Computed values

Hf4S7Se in P3m1, trigonal by r2SCAN+rVV10 -> conventional cell volume (12 atoms) 271.9 Å³, volume per atom 22.66 Å³
Ba2HgO2I2 in C2/m, monoclinic by r2SCAN -> conventional cell volume (14 atoms) 414.0 Å³